First-principles data

LaOTe2 (space group Cmcm) by r²SCAN+rVV10 => ħω_p,max − ħω_p,min 8.36 eV